Computed values

[PET-MAD-S 1.6+D3(BJ) (machine-learned potential)] hexagonal Rn (space group P6_3/mmc): unit cell volume (2 atoms) = 132.8 Å³, volume per atom = 66.40 Å³
[PET-OMat-S (machine-learned potential)] Rb2CdPbTe4 (space group P4/nbm): unit cell volume = 627.7 Å³, number of atoms in the cell = 16
[r²SCAN+rVV10] tetragonal cesium indium bromide (CsIn4Br5) (space group I4/mmm): unit cell volume (Z = 2) = 755.0 Å³, volume per atom = 37.75 Å³
[PBE+U] tetragonal barium europium zirconium oxide (BaEuZr2O6) (space group P4/mmm): volume of the unit cell (10 atoms) = 148.2 Å³
[r²SCAN+rVV10] tetragonal Rb2PtI6 (rubidium hexaiodoplatinate) (space group P4/mnc): cell volume V = 693.4 Å³, number of atoms in the cell = 18, volume per atom = 38.52 Å³
[r2SCAN] orthorhombic intermetallic TiCoAl (space group Cmcm): unit-cell volume (12 atoms) = 161.5 Å³, volume per atom = 13.46 Å³
[r2SCAN] Ba5TlBi2 (space group I4/mcm): conventional cell volume (Z = 4) = 1407 Å³
[SevenNet-l3i5 (machine-learned potential)] ilmenite-type ZnSnO3 (space group R-3): cell volume V (hexagonal axes) = 357.8 Å³, number of formula units Z = 6
[r2SCAN] Y3ZnN (space group Pnma): cell volume V (20 atoms) = 425.2 Å³, volume per atom = 21.26 Å³
[GFN1-xTB (tight binding)] rhombohedral ordered InP0.2As0.8 (space group R3m): unit-cell volume (hexagonal axes, 30 atoms) = 832.7 Å³, volume per atom = 27.76 Å³
[LDA] trigonal BeS (beryllium sulfide) (space group P-3m1): unit cell volume (Z = 2) = 60.03 Å³
[PET-MAD-S 1.6 (machine-learned potential)] Hf4P5 (space group I4/m): unit cell volume (18 atoms) = 345.4 Å³, volume per atom = 19.19 Å³
[PET-MAD-S 1.6 (machine-learned potential)] cubic intermetallic LiZrPtGa (space group F-43m): unit cell volume = 252.2 Å³, number of atoms in the cell = 16
[HSE06] BeH2 (space group C222): unit-cell volume = 138.2 Å³, number of formula units Z = 6, volume per atom = 7.680 Å³
[r2SCAN] orthorhombic intermetallic Ba3Mg8Ag3 (space group Immm): conventional cell volume = 820.7 Å³, number of atoms in the cell = 28
[r²SCAN+rVV10] cubic actinium indium nitride (Ac3InN) (space group Pm-3m): unit cell volume (5 atoms) = 151.6 Å³
[PBEsol] tetragonal perovskite barium titanate: cell volume = 63.84 Å³, number of atoms in the cell = 5
[PET-OMAD-S (machine-learned potential)] Cu3Au-type Ag3Au: volume of the conventional unit cell (Z = 1) = 66.59 Å³
[r2SCAN] Ge2Te3 (space group P1): volume of the conventional unit cell (20 atoms) = 760.0 Å³
[r2SCAN] rhombohedral K2Sn2O3 (space group R-3m): cell volume V (hexagonal axes) = 446.9 Å³, number of formula units Z = 3
[HSE06+D3] orthorhombic lithium strontium antimonide (LiSrSb) (space group Pnma): cell volume V = 304.0 Å³, number of formula units Z = 4
[PBE+U] monoclinic CuCr2Se2O10 (space group C2/m): conventional cell volume (Z = 2) = 467.1 Å³
[r2SCAN] Ca16Mg12Al (space group Cm): volume of the conventional unit cell (Z = 2) = 1874 Å³
[non-SCC DFTB (tight binding)] hexagonal SiO2 (silica) (space group P6_322): unit cell volume = 176.8 Å³, number of atoms in the cell = 12